Calculated properties

| crystal | symmetry | method | remark | result |
|---|---|---|---|---|
| KAlTe2 | I-42d | DFT-HSE06 | - | unit cell volume (16 atoms) 588.8 Å³; volume per atom 36.80 Å³ |
| NbPt3 | P4/mmm | DFT-r2SCAN | - | unit cell volume (Z = 1) 63.11 Å³ |
| rocksalt lead monotelluride | - | DFT-r2SCAN | - | cell volume V (8 atoms) 279.1 Å³ |
| CaYAuSe3 | Pnma | DFT-r2SCAN | - | volume of the conventional unit cell 591.6 Å³; number of atoms in the cell 24 |
| NaAgAl2S4 | I-4 | DFT-PBEsol | doubtful: two programs disagree under PBEsol | conventional cell volume (Z = 2) 345.3 Å³; volume per atom 21.58 Å³ |
| corundum-type Mg4Ta2O9 | P-3c1 | DFT-PBE | - | unit cell volume 333.0 Å³; number of formula units Z 2 |
| HfNbRu2 | Fm-3m | DFT-PBE | - | unit cell volume 264.3 Å³; number of formula units Z 4 |
| TiPd8 | I4/mmm | DFT-r2SCAN | - | unit cell volume (18 atoms) 266.9 Å³ |
| CoPd5Se12 | C2/m | r2SCAN+rVV10 | - | unit cell volume (Z = 2) 736.9 Å³ |
| CsMn2F5 | Imma | PBE+U | - | cell volume V (Z = 4) 596.5 Å³ |
| vanadia | C2/m | r2SCAN+rVV10 | - | cell volume 373.2 Å³; number of atoms in the cell 28; volume per atom 13.33 Å³ |
| KCuSc2Se4 | Cmcm | r2SCAN+rVV10 | - | unit cell volume (Z = 4) 725.1 Å³ |
| zincblende cadmium monoxide | - | DFT-PBEsol | - | unit-cell volume 130.6 Å³; number of atoms in the cell 8 |
| Mg2ZnP2 | P3m1 | DFT-HSE06 | - | volume of the unit cell (Z = 1) 91.80 Å³ |
| VGaB2 | P3m1 | DFT-r2SCAN | - | unit-cell volume 42.40 Å³; number of atoms in the cell 4 |
| Li2MgSnSe4 | P2/m | DFT-r2SCAN | - | cell volume V 168.0 Å³; number of atoms in the cell 8 |
| corundum-type In2O3 | R-3c | DFT-PBE | - | unit-cell volume (hexagonal axes, Z = 6) 394.8 Å³ |
| Sr5Ag2O8 | Immm | DFT-r2SCAN | - | unit cell volume (30 atoms) 485.4 Å³; volume per atom 16.18 Å³ |
| NaNi2Te3 | R-3m | DFT-r2SCAN | - | cell volume (hexagonal axes) 1102 Å³; number of atoms in the cell 36; volume per atom 30.61 Å³ |
| Ca2FeB2O6 | P21/c | PBE+U | - | volume of the unit cell 264.2 Å³; number of atoms in the cell 22 |
| Cs2PaF7 | C2/c | DFT-r2SCAN | - | cell volume 738.1 Å³; number of formula units Z 4 |
| KTaO3 | Cmmm | DFT-HSE06 | - | unit-cell volume (20 atoms) 267.8 Å³ |
| Nb4AlSb2 | I4/mcm | DFT-r2SCAN | - | cell volume V 549.9 Å³; number of formula units Z 4; volume per atom 19.64 Å³ |
| Cd3Zn2S4Se | Imm2 | PET-MAD-S 1.6 (machine-learned potential) | - | conventional cell volume 384.2 Å³; number of formula units Z 2 |
| Cd2PtAg | P4/mmm | DFT-r2SCAN | - | cell volume V 71.51 Å³; number of formula units Z 1; volume per atom 17.88 Å³ |
| Gd2O2Te | I4/mmm | DFT-PBEsol | - | volume of the conventional unit cell 191.6 Å³; number of formula units Z 2 |
| Co2SeS3 | P21 | DFT-r2SCAN | - | cell volume V 177.8 Å³; number of atoms in the cell 12 |
| ZnTe | F-43m | Stillinger-Weber (force field) | - | unit cell volume 227.1 Å³; number of atoms in the cell 8 |
| weberite-type Na2MgFeF7 | - | r2SCAN+U | - | cell volume V 546.9 Å³; number of atoms in the cell 44; volume per atom 12.43 Å³ |
| ScGaN2 | Pmc21 | PET-MAD-S 1.6 (machine-learned potential) | - | unit cell volume 102.4 Å³; number of formula units Z 2; volume per atom 12.80 Å³ |
| Lu2ZnS4 | Fd-3m | DFT-PBEsol | - | unit cell volume (Z = 8) 1219 Å³ |
| cubic boron monoarsenide | F-43m | HSE06+D3 | - | unit cell volume (8 atoms) 105.4 Å³; volume per atom 13.18 Å³ |